{"formula": "wurtzite InP", "xc": "GFN1-xTB (tight binding)", "volume of the unit cell [Å³]": 106.8, "number of formula units Z": 2}
{"formula": "LuLiRb₂F₆", "sg": "Fm3̄m, No. 225", "xc": "r2SCAN meta-GGA", "volume of the unit cell [Å³]": 609.2, "number of atoms in the cell": 40, "volume per atom [Å³]": 15.23}
{"formula": "Pb₂SeTe", "sg": "I4₁/amd, No. 141", "xc": "PET-MAD-S 1.6 (machine-learned potential)", "volume of the unit cell [Å³]": 520.1, "number of formula units Z": 4}
{"formula": "Ir₃Hf₂Sc", "sg": "P4/mmm, No. 123", "xc": "r2SCAN meta-GGA", "volume of the unit cell (6 atoms) [Å³]": 102.7}
{"formula": "Fe4PtNi3", "sg": "P4/mmm", "xc": "PET-OMat-S (machine-learned potential)", "volume of the unit cell (Z = 1) [Å³]": 95.27}
{"formula": "InGaO3", "sg": "R3c", "xc": "DFT-LDA", "volume of the unit cell (hexagonal axes) [Å³]": 320.4, "number of formula units Z": 6}
{"formula": "β-cristobalite SiO₂", "sg": "I4̄2d, No. 122", "xc": "DFT-LDA", "volume of the unit cell [Å³]": 177.0, "number of atoms in the cell": 12}
{"formula": "MoPb12S2", "sg": "P-3m1", "xc": "r2SCAN+rVV10", "volume of the unit cell [Å³]": 424.6, "number of atoms in the cell": 15, "volume per atom [Å³]": 28.31}